Computed values

compound  symmetry  theory  result
orthorhombic BrCl5Cs2Sn2  Cmmm  PET-OMAD-S (machine-learned potential)  volume of the conventional unit cell 684.4 Å³; number of formula units Z 2; volume per atom 34.22 Å³
alpha2-GaTi3  -  PET-OMAD-S (machine-learned potential)  volume of the conventional unit cell 125.7 Å³; number of atoms in the cell 8
monoclinic CGeSi6Sn4  C2  r2SCAN  volume of the conventional unit cell 545.1 Å³; number of atoms in the cell 24; volume per atom 22.71 Å³
rhombohedral AlAs6In6P  R3m  r2SCAN  volume of the conventional unit cell (hexagonal axes) 1144 Å³; number of atoms in the cell 42; volume per atom 27.25 Å³
zincblende CdSe  -  PET-MAD-S 1.6 (machine-learned potential)  volume of the conventional unit cell (Z = 4) 230.8 Å³
monoclinic O7P2Zn2  C2  r2SCAN  volume of the conventional unit cell 314.6 Å³; number of atoms in the cell 22
orthorhombic IrNi5  Amm2  PBEsol  volume of the conventional unit cell 134.1 Å³; number of formula units Z 2
orthorhombic IrTe4W  Pmn2_1  r²SCAN+rVV10  volume of the conventional unit cell 630.5 Å³; number of formula units Z 4